Calculated properties

With r²SCAN + spin-orbit coupling, we obtain for electrons in Ca5(AsO4)3F (P-1) a S at carrier concentration 1e+18 cm⁻³ and T = 900 K of -548 μV/K, a S at carrier concentration 1e+19 cm⁻³ and T = 900 K of -351 μV/K and a S at carrier concentration 1e+20 cm⁻³ and T = 900 K of -168 μV/K.
With HSE06 + spin-orbit coupling, we obtain for conduction electrons in GaInBa2S5 (Cmc21, No. 36) a S at carrier concentration 1e+18 cm⁻³ and T = 900 K of -630 μV/K, a S at carrier concentration 1e+19 cm⁻³ and T = 900 K of -432 μV/K, a S at carrier concentration 1e+20 cm⁻³ and T = 900 K of -236 μV/K and a S at carrier concentration 1e+21 cm⁻³ and T = 900 K of -70 μV/K.
Calculations on holes in γ-Si3N4 (Fd-3m) with HSE06 + spin-orbit coupling yield a S at carrier concentration 1e+18 cm⁻³ and T = 900 K of 834 μV/K, a S at carrier concentration 1e+19 cm⁻³ and T = 900 K of 636 μV/K, a S at carrier concentration 1e+20 cm⁻³ and T = 900 K of 438 μV/K and a S at carrier concentration 1e+21 cm⁻³ and T = 900 K of 241 μV/K.
Calculations on conduction electrons in Mo2BaK2O8 (R-3m, No. 166) with HSE06 + spin-orbit coupling yield a S at carrier concentration 1e+18 cm⁻³ and T = 900 K of -828 μV/K, a S at carrier concentration 1e+19 cm⁻³ and T = 900 K of -629 μV/K, a S at carrier concentration 1e+20 cm⁻³ and T = 900 K of -431 μV/K and a S at carrier concentration 1e+21 cm⁻³ and T = 900 K of -235 μV/K.
Calculations on hole-type charge carriers in ScBi3O7 (C2221, No. 20) with r²SCAN + spin-orbit coupling (remark: The undoped crystal's own electrons and holes change the coefficient by 10 μV/K or more up to 10²⁰ per cm³ at 300 K, up to 10²¹ at 600 K and up to 10²¹ at 900 K, and the second set's often at heavier doping and lower temperature too. Those values, of which some even have their sign reversed, hang on the overlap, and on giving electrons and holes the same relaxation time. r2SCAN can close a real gap. HSE06 gives these bands a gap of 0.12 eV) yield a S at carrier concentration 1e+18 cm⁻³ and T = 900 K of -18 μV/K, a S at carrier concentration 1e+19 cm⁻³ and T = 900 K of -17 μV/K, a S at carrier concentration 1e+20 cm⁻³ and T = 900 K of -7 μV/K and a S at carrier concentration 1e+21 cm⁻³ and T = 900 K of 65 μV/K.
Calculations on hole-type charge carriers in ordered In0.5Al0.5Sb (R3m, No. 160) with r²SCAN + spin-orbit coupling (remark: The undoped crystal's own electrons and holes change the coefficient by 10 μV/K or more up to 10¹⁸ per cm³ at 900 K, and the second set's often at heavier doping and lower temperature too. Those values hang on the gap, and on giving electrons and holes the same relaxation time. r2SCAN usually makes a gap too narrow. HSE06 gives these bands a gap of 0.91 eV) yield a S at carrier concentration 1e+18 cm⁻³ and T = 900 K of 347 μV/K, a S at carrier concentration 1e+19 cm⁻³ and T = 900 K of 359 μV/K, a S at carrier concentration 1e+20 cm⁻³ and T = 900 K of 193 μV/K and a S at carrier concentration 1e+21 cm⁻³ and T = 900 K of 74 μV/K.
With r²SCAN + spin-orbit coupling, we obtain for holes in AgIn5S8 (F-43m) (remark: The undoped crystal's own electrons and holes change the coefficient by 10 μV/K or more up to 10¹⁹ per cm³ at 600 K and up to 10²⁰ at 900 K, and the second set's often at heavier doping and lower temperature too. Those values, of which some even have their sign reversed, hang on the gap, and on giving electrons and holes the same relaxation time. r2SCAN usually makes a gap too narrow. HSE06 gives these bands a gap of 0.95 eV) a S at carrier concentration 1e+18 cm⁻³ and T = 900 K of -169 μV/K, a S at carrier concentration 1e+19 cm⁻³ and T = 900 K of -114 μV/K, a S at carrier concentration 1e+20 cm⁻³ and T = 900 K of 340 μV/K and a S at carrier concentration 1e+21 cm⁻³ and T = 900 K of 219 μV/K.
With r²SCAN + spin-orbit coupling, we obtain for electrons in Sb8Se9S3 (P-1) (remark: The undoped crystal's own electrons and holes change the coefficient by 10 μV/K or more up to 10¹⁸ per cm³ at 900 K, and the second set's often at heavier doping and lower temperature too. Those values hang on the gap, and on giving electrons and holes the same relaxation time. r2SCAN usually makes a gap too narrow. In the DFT code and without spin-orbit coupling, HSE06 gives these bands a gap of 1.48 eV) a S at carrier concentration 1e+18 cm⁻³ and T = 900 K of -599 μV/K, a S at carrier concentration 1e+19 cm⁻³ and T = 900 K of -428 μV/K, a S at carrier concentration 1e+20 cm⁻³ and T = 900 K of -234 μV/K and a S at carrier concentration 1e+21 cm⁻³ and T = 900 K of -67 μV/K.
Calculations on hole-type charge carriers in Ba3InB3O9 (R-3, No. 148) with HSE06 + spin-orbit coupling (remark: The holes are so heavy that they may hop rather than move in bands, which the calculation assumes) yield a S at carrier concentration 1e+18 cm⁻³ and T = 900 K of 846 μV/K, a S at carrier concentration 1e+19 cm⁻³ and T = 900 K of 648 μV/K, a S at carrier concentration 1e+20 cm⁻³ and T = 900 K of 449 μV/K and a S at carrier concentration 1e+21 cm⁻³ and T = 900 K of 248 μV/K.
Calculations on conduction electrons in AuCaP (P63/mmc, No. 194) with r²SCAN + spin-orbit coupling (remark: The undoped crystal's own electrons and holes change the coefficient by 10 μV/K or more up to 10²⁰ per cm³ at 300 K, up to 10²¹ at 600 K and up to 10²¹ at 900 K, and the second set's often at heavier doping and lower temperature too. Those values hang on the overlap, and on giving electrons and holes the same relaxation time. r2SCAN can close a real gap) yield a S at carrier concentration 1e+18 cm⁻³ and T = 900 K of -35 μV/K, a S at carrier concentration 1e+19 cm⁻³ and T = 900 K of -37 μV/K, a S at carrier concentration 1e+20 cm⁻³ and T = 900 K of -55 μV/K and a S at carrier concentration 1e+21 cm⁻³ and T = 900 K of -114 μV/K.
Calculations on electrons in La3PtGa5O14 (P321) with r²SCAN + spin-orbit coupling (remark: The electrons are so heavy that they may hop rather than move in bands, which the calculation assumes) yield a S at carrier concentration 1e+18 cm⁻³ and T = 900 K of -802 μV/K, a S at carrier concentration 1e+19 cm⁻³ and T = 900 K of -603 μV/K, a S at carrier concentration 1e+20 cm⁻³ and T = 900 K of -404 μV/K and a S at carrier concentration 1e+21 cm⁻³ and T = 900 K of -204 μV/K.
With r²SCAN + spin-orbit coupling, we obtain for holes in Ba2Lu2O5 (P4/mmm) a S at carrier concentration 1e+18 cm⁻³ and T = 900 K of 823 μV/K, a S at carrier concentration 1e+19 cm⁻³ and T = 900 K of 625 μV/K, a S at carrier concentration 1e+20 cm⁻³ and T = 900 K of 427 μV/K and a S at carrier concentration 1e+21 cm⁻³ and T = 900 K of 234 μV/K.
Calculations on hole-type charge carriers in PdLaSb (P63/mmc, No. 194) with HSE06 + spin-orbit coupling yield a S at carrier concentration 1e+18 cm⁻³ and T = 900 K of -7 μV/K, a S at carrier concentration 1e+19 cm⁻³ and T = 900 K of -6 μV/K and a S at carrier concentration 1e+20 cm⁻³ and T = 900 K of 4 μV/K.
With r²SCAN + spin-orbit coupling, we obtain for holes in BaCuScSe3 (Cmcm) (remark: The undoped crystal's own electrons and holes change the coefficient by 10 μV/K or more up to 10¹⁸ per cm³ at 900 K, and the second set's often at heavier doping and lower temperature too. Those values hang on the gap, and on giving electrons and holes the same relaxation time. r2SCAN usually makes a gap too narrow. HSE06 gives these bands a gap of 1.37 eV) a S at carrier concentration 1e+18 cm⁻³ and T = 900 K of 368 μV/K, a S at carrier concentration 1e+19 cm⁻³ and T = 900 K of 431 μV/K, a S at carrier concentration 1e+20 cm⁻³ and T = 900 K of 251 μV/K and a S at carrier concentration 1e+21 cm⁻³ and T = 900 K of 105 μV/K.
With HSE06 + spin-orbit coupling, we obtain for conduction electrons in AlCd2AgSe4 (I-42m, No. 121) a S at carrier concentration 1e+18 cm⁻³ and T = 900 K of -394 μV/K, a S at carrier concentration 1e+19 cm⁻³ and T = 900 K of -206 μV/K and a S at carrier concentration 1e+20 cm⁻³ and T = 900 K of -71 μV/K.
Calculations on hole-type charge carriers in B20 RhGe with r²SCAN + spin-orbit coupling (remark: The undoped crystal's own electrons and holes change the coefficient by 10 μV/K or more up to 10²¹ per cm³ at 300 K, up to 10²¹ at 600 K and up to 10²¹ at 900 K, and the second set's often at heavier doping and lower temperature too. Those values hang on the overlap, and on giving electrons and holes the same relaxation time. HSE06 gives these bands no gap) yield a S at carrier concentration 1e+18 cm⁻³ and T = 900 K of 19 μV/K, a S at carrier concentration 1e+19 cm⁻³ and T = 900 K of 20 μV/K, a S at carrier concentration 1e+20 cm⁻³ and T = 900 K of 23 μV/K and a S at carrier concentration 1e+21 cm⁻³ and T = 900 K of 46 μV/K.
Calculations on hole-type charge carriers in ZnSbF7 (Imma, No. 74) with HSE06 + spin-orbit coupling yield a S at carrier concentration 1e+18 cm⁻³ and T = 900 K of 735 μV/K, a S at carrier concentration 1e+19 cm⁻³ and T = 900 K of 537 μV/K, a S at carrier concentration 1e+20 cm⁻³ and T = 900 K of 339 μV/K and a S at carrier concentration 1e+21 cm⁻³ and T = 900 K of 147 μV/K.
Calculations on hole-type charge carriers in VZnAsO6 (P-31c, No. 163) with r²SCAN + spin-orbit coupling yield a S at carrier concentration 1e+18 cm⁻³ and T = 900 K of 832 μV/K, a S at carrier concentration 1e+19 cm⁻³ and T = 900 K of 638 μV/K, a S at carrier concentration 1e+20 cm⁻³ and T = 900 K of 440 μV/K and a S at carrier concentration 1e+21 cm⁻³ and T = 900 K of 242 μV/K.
With r²SCAN + spin-orbit coupling, we obtain for conduction electrons in C4H5AgN4S2 (P-1, No. 2) a S at carrier concentration 1e+18 cm⁻³ and T = 900 K of -738 μV/K, a S at carrier concentration 1e+19 cm⁻³ and T = 900 K of -539 μV/K, a S at carrier concentration 1e+20 cm⁻³ and T = 900 K of -340 μV/K and a S at carrier concentration 1e+21 cm⁻³ and T = 900 K of -134 μV/K.
Calculations on electrons in Na2ZnGeO4 (Pc) with HSE06 + spin-orbit coupling yield a S at carrier concentration 1e+18 cm⁻³ and T = 900 K of -515 μV/K, a S at carrier concentration 1e+19 cm⁻³ and T = 900 K of -319 μV/K and a S at carrier concentration 1e+20 cm⁻³ and T = 900 K of -141 μV/K.
Calculations on electrons in CuNbO3 (C2/m) with r²SCAN + spin-orbit coupling (remark: The undoped crystal's own electrons and holes change the coefficient by 10 μV/K or more up to 10¹⁸ per cm³ at 900 K, and the second set's often at heavier doping and lower temperature too. Those values hang on the gap, and on giving electrons and holes the same relaxation time. r2SCAN usually makes a gap too narrow. HSE06 gives these bands a gap of 2.19 eV) yield a S at carrier concentration 1e+18 cm⁻³ and T = 900 K of -542 μV/K, a S at carrier concentration 1e+19 cm⁻³ and T = 900 K of -562 μV/K, a S at carrier concentration 1e+20 cm⁻³ and T = 900 K of -372 μV/K and a S at carrier concentration 1e+21 cm⁻³ and T = 900 K of -164 μV/K.
With HSE06 + spin-orbit coupling, we obtain for hole-type charge carriers in HfS2 (P63/mmc, No. 194) a S at carrier concentration 1e+18 cm⁻³ and T = 900 K of 728 μV/K, a S at carrier concentration 1e+19 cm⁻³ and T = 900 K of 530 μV/K, a S at carrier concentration 1e+20 cm⁻³ and T = 900 K of 332 μV/K and a S at carrier concentration 1e+21 cm⁻³ and T = 900 K of 142 μV/K.
With r²SCAN + spin-orbit coupling, we obtain for holes in LiIn(IO3)4 (P-1) (remark: The holes are so heavy that they may hop rather than move in bands, which the calculation assumes) a S at carrier concentration 1e+18 cm⁻³ and T = 900 K of 801 μV/K, a S at carrier concentration 1e+19 cm⁻³ and T = 900 K of 602 μV/K, a S at carrier concentration 1e+20 cm⁻³ and T = 900 K of 404 μV/K and a S at carrier concentration 1e+21 cm⁻³ and T = 900 K of 210 μV/K.
Calculations on hole-type charge carriers in ordered Sb2Se1.5S1.5 (P21/m, No. 11) with r²SCAN + spin-orbit coupling (remark: The undoped crystal's own electrons and holes change the coefficient by 10 μV/K or more up to 10¹⁸ per cm³ at 900 K, and the second set's often at heavier doping and lower temperature too. Those values hang on the gap, and on giving electrons and holes the same relaxation time. r2SCAN usually makes a gap too narrow. HSE06 gives these bands a gap of 1.47 eV) yield a S at carrier concentration 1e+18 cm⁻³ and T = 900 K of 572 μV/K, a S at carrier concentration 1e+19 cm⁻³ and T = 900 K of 528 μV/K, a S at carrier concentration 1e+20 cm⁻³ and T = 900 K of 335 μV/K and a S at carrier concentration 1e+21 cm⁻³ and T = 900 K of 161 μV/K.